| formula | symmetry | case | measured | functional | result |
|---|---|---|---|---|---|
| cesium niobium sulfide (Cs₃NbS₄) | Pnma | - | - | r2SCAN+rVV10 | magnetic moment 0.00 Bohr magnetons per atom |
| NaCl-type silver(I) iodide | - | - | AgI (phase not stated): cohesive energy = 2.3 eV per atom; AgI (β, wurtzite, P63mc): density = 5.67 g/cm³ | r2SCAN+rVV10 | density 6.97 g/cm^3; E_hull (compound itself excluded from the hull) 13 meV atom⁻¹; E_coh 2.57 eV atom⁻¹ |
| FeO | P-1 | - | FeO (cubic, Fm-3m): density = 5.7 g/cm³ (298 K) | r2SCAN+U | density 5.81 g/cm^3; E_hull (compound itself excluded from the hull) 20 meV atom⁻¹ |
| Ga₂In₂Si₃O₁₀ | Fdd2 | - | - | r²SCAN | density 3.56 g/cm^3; E_hull (compound itself excluded from the hull) 67 meV atom⁻¹; E_coh 5.44 eV atom⁻¹ |
| strontium manganese tantalum oxide (Sr₂MnTaO₆) | I4/m | - | - | r2SCAN+U+rVV10 | atomic volume 12.4 A^3/atom |
| LiMgCl3 | C2/m | - | - | r2SCAN+rVV10 | density 2.28 g/cm^3; E_coh 3.63 eV atom⁻¹ |
| lead lanthanum rhenium oxide (PbLa₂ReO₆) | P1̄ | - | - | r²SCAN | magnetic moment 0.00 Bohr magnetons per atom |
| Tl4MoO5 | I4 | - | - | DD-r2SCANH with spin-orbit coupling | DD-r²SCANH E_g(min. direct) − E_g(fundamental) 0.04 eV |
| titanium niobium boride (Ti₂NbB₆) | P6/mmm | - | - | r²SCAN | magnetic moment 0.00 Bohr magnetons per atom |
| ZrTiTc₂ intermetallic | Fm3̄m | - | - | r²SCAN | density 8.61 g/cm^3; E_hull (compound itself excluded from the hull) 31 meV atom⁻¹; E_coh 6.16 eV atom⁻¹; density of states at the Fermi level 0.80 per eV per atom |
| HfO2 | P42/nmc | (100) surface, 5.3 Å film | - | PBE | surface ionization potential (IP) 4.41 eV |
| sodium yttrium tetrafluoride (NaYF₄) | P3 | - | - | r2SCAN+rVV10 | lowest Γ-point optical vibrational wavenumber 64 cm-1; maximum phonon frequency ω_max at Γ (with NAC) 482 cm-1 |